Crystal  Space group  Case  Method  Frequency ω at which the normalized cumulative κL of 100 nm grains reaches 50% [cm⁻¹]  Frequency ω at which the normalized cumulative κL of 100 nm grains reaches 90% [cm⁻¹]
rhombohedral KZn₄Sb₃O₁₂  R3, rhombohedral  at T = 300 K  r2SCAN meta-GGA  58  171
trigonal CoTaTe₂  P3m1, trigonal  at T = 600 K  r2SCAN+rVV10  62  98